Simulation summary

Calculations on Y<sub>2</sub>ZnGeO<sub>6</sub> (Ibca, #73) with r2SCAN yield a formation energy per atom of -2.82 eV atom⁻¹.